DFT results

Q: What does r²SCAN give for HfMoSb (space group I4/mmm)?
A: The density is 10.39 g/cm³, the cohesive energy is 5.22 eV/atom and the states at Fermi level is 0.17 per eV per atom.

Task: estimate the r²SCAN result for tetragonal TiGaAl2 (space group I4/mmm).
Answer: density 4.56 g/cm³, energy above competing phases -2 meV/atom, cohesive energy 4.12 eV/atom and states at Fermi level 0.36 per eV per atom

Q: What does r2SCAN+rVV10 give for monoclinic CaSnS2 (space group Pm)?
A: The density is 3.91 g/cm³, the energy above competing phases is 47 meV/atom, the cohesive energy is 4.41 eV/atom and the states at Fermi level is 0.00 per eV per atom.

Q: What does GGA-PBE give for tetragonal NaBeP (space group P4/nmm)?
A: The density is 2.19 g/cm³, the energy above competing phases is 15 meV/atom and the cohesive energy is 3.23 eV/atom.